{"compound": "t-zirconium(IV) oxide", "system": "Sr on the Zr site (Sr_Zr)", "method": "HSE06", "remark": "further charges may be stable", "transition level ε(0/2-) measured from the VBM [eV]": 1.24, "transition level ε(0/2-) measured down from the CBM [eV]": 4.48}
{"compound": "Hg₃Cd₂STe₄", "space_group": "Cm", "method": "N12", "lowest ω_opt(Γ) (< 0 if imaginary) [cm^-1]": 16.94}